DFT results

Calculations on HfInMnS<sub>3</sub> (No. 63) (T = 300 K) with r²SCAN (remark: metallic, and in good metals electrons carry most of the heat; the lattice part leaves out scattering by electrons, so may be too high) yield a κ<sub>L</sub> along a in a single 100 nm grain of 1.1 W m-1 K-1, a single-grain lattice thermal conductivity κ<sub>l</sub> (b axis, 100 nm grain) of 0.23 W m-1 K-1 and an intragrain lattice thermal conductivity along c for a grain size of 100 nm of 0.82 W m-1 K-1.
Calculations on Ti<sub>2</sub>MnMgO<sub>6</sub> (No. 146) (T = 300 K) with r2SCAN+U yield a κ<sub>L</sub> along a in a single 100 nm grain of 5.4 W m-1 K-1, a single-grain lattice thermal conductivity κ<sub>l</sub> (b axis, 100 nm grain) of 5.4 W m-1 K-1 and an intragrain lattice thermal conductivity along c for a grain size of 100 nm of 4.6 W m-1 K-1.
Calculations on InFeCe<sub>3</sub>S<sub>7</sub> (No. 173) (T = 300 K) with r²SCAN yield a κ<sub>L</sub> along a in a single 100 nm grain of 0.60 W m-1 K-1, a single-grain lattice thermal conductivity κ<sub>l</sub> (b axis, 100 nm grain) of 0.60 W m-1 K-1 and an intragrain lattice thermal conductivity along c for a grain size of 100 nm of 1.0 W m-1 K-1.
With r²SCAN, we obtain for monoclinic CuF<sub>2</sub> (No. 14) (T = 300 K) a κ<sub>L</sub> along a in a single 100 nm grain of 4.2 W m-1 K-1, a single-grain lattice thermal conductivity κ<sub>l</sub> (b axis, 100 nm grain) of 5.1 W m-1 K-1 and an intragrain lattice thermal conductivity along c for a grain size of 100 nm of 8.7 W m-1 K-1.
With r²SCAN, we obtain for SnZrO<sub>4</sub> (No. 15) (T = 300 K) a κ<sub>L</sub> along a in a single 100 nm grain of 5.7 W m-1 K-1, a single-grain lattice thermal conductivity κ<sub>l</sub> (b axis, 100 nm grain) of 3.4 W m-1 K-1 and an intragrain lattice thermal conductivity along c for a grain size of 100 nm of 4.8 W m-1 K-1.
With r²SCAN, we obtain for GeRuS (No. 31) (T = 300 K) a κ<sub>L</sub> along a in a single 100 nm grain of 15 W m-1 K-1, a single-grain lattice thermal conductivity κ<sub>l</sub> (b axis, 100 nm grain) of 9.1 W m-1 K-1 and an intragrain lattice thermal conductivity along c for a grain size of 100 nm of 9.2 W m-1 K-1.
Calculations on Al<sub>2</sub>BaTeO<sub>6</sub> (No. 15) (T = 300 K) with r²SCAN yield a κ<sub>L</sub> along a in a single 100 nm grain of 2.8 W m-1 K-1, a single-grain lattice thermal conductivity κ<sub>l</sub> (b axis, 100 nm grain) of 2.1 W m-1 K-1 and an intragrain lattice thermal conductivity along c for a grain size of 100 nm of 3.3 W m-1 K-1.
Calculations on Ca4LuO(BO3)3 (Cm) (at 300 K) with r²SCAN yield a single-grain lattice thermal conductivity κ<sub>l</sub> (b axis, 100 nm grain) of 1.3 W m-1 K-1 and an intragrain lattice thermal conductivity along c for a grain size of 100 nm of 2.1 W m-1 K-1.
With r²SCAN, we obtain for GaInCu<sub>2</sub>S<sub>4</sub> (No. 82) (T = 600 K) a κ<sub>L</sub> along a in a single 100 nm grain of 2.0 W m-1 K-1, a single-grain lattice thermal conductivity κ<sub>l</sub> (b axis, 100 nm grain) of 2.0 W m-1 K-1 and an intragrain lattice thermal conductivity along c for a grain size of 100 nm of 1.9 W m-1 K-1.
Calculations on BaGeSi<sub>3</sub>O<sub>9</sub> (No. 188) (T = 600 K) with r²SCAN yield a κ<sub>L</sub> along a in a single 100 nm grain of 1.7 W m-1 K-1, a single-grain lattice thermal conductivity κ<sub>l</sub> (b axis, 100 nm grain) of 1.7 W m-1 K-1 and an intragrain lattice thermal conductivity along c for a grain size of 100 nm of 3.4 W m-1 K-1.
Calculations on EuIr2P2 (P3221) (at 600 K) with r²SCAN yield a κ<sub>L</sub> along a in a single 100 nm grain of 1.6 W m-1 K-1, a single-grain lattice thermal conductivity κ<sub>l</sub> (b axis, 100 nm grain) of 1.6 W m-1 K-1 and an intragrain lattice thermal conductivity along c for a grain size of 100 nm of 2.9 W m-1 K-1.
With r²SCAN, we obtain for ErSeO<sub>3</sub>Cl (No. 62) (T = 300 K) a κ<sub>L</sub> along a in a single 100 nm grain of 0.95 W m-1 K-1, a single-grain lattice thermal conductivity κ<sub>l</sub> (b axis, 100 nm grain) of 3.0 W m-1 K-1 and an intragrain lattice thermal conductivity along c for a grain size of 100 nm of 1.6 W m-1 K-1.
With r²SCAN, we obtain for Lu<sub>2</sub>Si<sub>2</sub>O<sub>7</sub> (No. 14) (T = 600 K) a κ<sub>L</sub> along a in a single 100 nm grain of 2.5 W m-1 K-1, a single-grain lattice thermal conductivity κ<sub>l</sub> (b axis, 100 nm grain) of 2.3 W m-1 K-1 and an intragrain lattice thermal conductivity along c for a grain size of 100 nm of 2.6 W m-1 K-1.
With r²SCAN, we obtain for AlKAs<sub>2</sub>O<sub>7</sub> (No. 2) (T = 600 K) a κ<sub>L</sub> along a in a single 100 nm grain of 1.4 W m-1 K-1, a single-grain lattice thermal conductivity κ<sub>l</sub> (b axis, 100 nm grain) of 1.5 W m-1 K-1 and an intragrain lattice thermal conductivity along c for a grain size of 100 nm of 1.3 W m-1 K-1.
Calculations on PtGeSe<sub>4</sub> (No. 12) (T = 300 K) with r2SCAN+rVV10 yield a κ<sub>L</sub> along a in a single 100 nm grain of 1.2 W m-1 K-1, a single-grain lattice thermal conductivity κ<sub>l</sub> (b axis, 100 nm grain) of 13 W m-1 K-1 and an intragrain lattice thermal conductivity along c for a grain size of 100 nm of 11 W m-1 K-1.
With r2SCAN+rVV10, we obtain for HfMn<sub>2</sub>Se<sub>6</sub> (No. 12) (T = 600 K) a κ<sub>L</sub> along a in a single 100 nm grain of 0.78 W m-1 K-1, a single-grain lattice thermal conductivity κ<sub>l</sub> (b axis, 100 nm grain) of 4.5 W m-1 K-1 and an intragrain lattice thermal conductivity along c for a grain size of 100 nm of 1.3 W m-1 K-1.
Calculations on hexagonal InTbO<sub>3</sub> (No. 185) (T = 600 K) with r²SCAN yield a κ<sub>L</sub> along a in a single 100 nm grain of 3.8 W m-1 K-1, a single-grain lattice thermal conductivity κ<sub>l</sub> (b axis, 100 nm grain) of 3.8 W m-1 K-1 and an intragrain lattice thermal conductivity along c for a grain size of 100 nm of 4.0 W m-1 K-1.
Calculations on ZrBaSi<sub>3</sub>O<sub>9</sub> (No. 188) (T = 300 K) with r²SCAN yield a κ<sub>L</sub> along a in a single 100 nm grain of 1.7 W m-1 K-1, a single-grain lattice thermal conductivity κ<sub>l</sub> (b axis, 100 nm grain) of 1.7 W m-1 K-1 and an intragrain lattice thermal conductivity along c for a grain size of 100 nm of 2.7 W m-1 K-1.
With r2SCAN+U, we obtain for VSiF6 (R-3) (at 600 K) a κ<sub>L</sub> along a in a single 100 nm grain of 3.1 W m-1 K-1, a single-grain lattice thermal conductivity κ<sub>l</sub> (b axis, 100 nm grain) of 3.1 W m-1 K-1 and an intragrain lattice thermal conductivity along c for a grain size of 100 nm of 3.8 W m-1 K-1.
With r2SCAN+rVV10, we obtain for AlGa<sub>2</sub>AsTe<sub>3</sub> (No. 8) (T = 300 K) a κ<sub>L</sub> along a in a single 100 nm grain of 2.7 W m-1 K-1, a single-grain lattice thermal conductivity κ<sub>l</sub> (b axis, 100 nm grain) of 5.9 W m-1 K-1 and an intragrain lattice thermal conductivity along c for a grain size of 100 nm of 2.6 W m-1 K-1.
Calculations on RhGaZn<sub>3</sub>O<sub>6</sub> (No. 160) (T = 600 K) with r²SCAN yield a κ<sub>L</sub> along a in a single 100 nm grain of 12 W m-1 K-1, a single-grain lattice thermal conductivity κ<sub>l</sub> (b axis, 100 nm grain) of 12 W m-1 K-1 and an intragrain lattice thermal conductivity along c for a grain size of 100 nm of 3.2 W m-1 K-1.
Calculations on Au<sub>2</sub>SrP<sub>4</sub> (No. 70) (T = 600 K) with r²SCAN yield a κ<sub>L</sub> along a in a single 100 nm grain of 1.5 W m-1 K-1, a single-grain lattice thermal conductivity κ<sub>l</sub> (b axis, 100 nm grain) of 1.7 W m-1 K-1 and an intragrain lattice thermal conductivity along c for a grain size of 100 nm of 0.32 W m-1 K-1.
With r2SCAN+rVV10, we obtain for SnBa<sub>2</sub>CsS<sub>4</sub>Cl (No. 140) (T = 300 K) a κ<sub>L</sub> along a in a single 100 nm grain of 0.79 W m-1 K-1, a single-grain lattice thermal conductivity κ<sub>l</sub> (b axis, 100 nm grain) of 0.79 W m-1 K-1 and an intragrain lattice thermal conductivity along c for a grain size of 100 nm of 1.1 W m-1 K-1.
Calculations on GaCrB<sub>2</sub>O<sub>6</sub> (No. 148) (T = 300 K) with r2SCAN+U yield a κ<sub>L</sub> along a in a single 100 nm grain of 14 W m-1 K-1, a single-grain lattice thermal conductivity κ<sub>l</sub> (b axis, 100 nm grain) of 14 W m-1 K-1 and an intragrain lattice thermal conductivity along c for a grain size of 100 nm of 12 W m-1 K-1.
Calculations on NiFeGaO4 (Imma) (at 300 K) with r2SCAN+U yield a κ<sub>L</sub> along a in a single 100 nm grain of 11 W m-1 K-1, a single-grain lattice thermal conductivity κ<sub>l</sub> (b axis, 100 nm grain) of 12 W m-1 K-1 and an intragrain lattice thermal conductivity along c for a grain size of 100 nm of 11 W m-1 K-1.
With r²SCAN, we obtain for Ta<sub>3</sub>AgO<sub>8</sub> (No. 72) (T = 600 K) a κ<sub>L</sub> along a in a single 100 nm grain of 2.3 W m-1 K-1, a single-grain lattice thermal conductivity κ<sub>l</sub> (b axis, 100 nm grain) of 1.9 W m-1 K-1 and an intragrain lattice thermal conductivity along c for a grain size of 100 nm of 2.1 W m-1 K-1.
With r²SCAN, we obtain for CaBaGe (No. 129) (T = 600 K) a κ<sub>L</sub> along a in a single 100 nm grain of 0.92 W m-1 K-1, a single-grain lattice thermal conductivity κ<sub>l</sub> (b axis, 100 nm grain) of 0.92 W m-1 K-1 and an intragrain lattice thermal conductivity along c for a grain size of 100 nm of 0.45 W m-1 K-1.
Calculations on ordered ZnSe<sub>0.5</sub>S<sub>0.5</sub> (No. 160) (T = 300 K) with r²SCAN yield a κ<sub>L</sub> along a in a single 100 nm grain of 7.3 W m-1 K-1, a single-grain lattice thermal conductivity κ<sub>l</sub> (b axis, 100 nm grain) of 7.3 W m-1 K-1 and an intragrain lattice thermal conductivity along c for a grain size of 100 nm of 6.2 W m-1 K-1.
With r²SCAN, we obtain for IrF<sub>3</sub> (No. 167) (T = 300 K) a κ<sub>L</sub> along a in a single 100 nm grain of 14 W m-1 K-1, a single-grain lattice thermal conductivity κ<sub>l</sub> (b axis, 100 nm grain) of 14 W m-1 K-1 and an intragrain lattice thermal conductivity along c for a grain size of 100 nm of 20 W m-1 K-1.
With r2SCAN+rVV10, we obtain for ordered CdTe<sub>0.5</sub>S<sub>0.5</sub> (No. 115) (T = 300 K) a κ<sub>L</sub> along a in a single 100 nm grain of 2.4 W m-1 K-1, a single-grain lattice thermal conductivity κ<sub>l</sub> (b axis, 100 nm grain) of 2.4 W m-1 K-1 and an intragrain lattice thermal conductivity along c for a grain size of 100 nm of 1.7 W m-1 K-1.
Calculations on AlMgLiH<sub>6</sub> (No. 150) (T = 600 K) with r²SCAN yield a κ<sub>L</sub> along a in a single 100 nm grain of 3.7 W m-1 K-1, a single-grain lattice thermal conductivity κ<sub>l</sub> (b axis, 100 nm grain) of 3.7 W m-1 K-1 and an intragrain lattice thermal conductivity along c for a grain size of 100 nm of 4.2 W m-1 K-1.
With r2SCAN+rVV10, we obtain for MgCaBaSbP (No. 36) (T = 600 K) a κ<sub>L</sub> along a in a single 100 nm grain of 1.6 W m-1 K-1, a single-grain lattice thermal conductivity κ<sub>l</sub> (b axis, 100 nm grain) of 0.80 W m-1 K-1 and an intragrain lattice thermal conductivity along c for a grain size of 100 nm of 0.85 W m-1 K-1.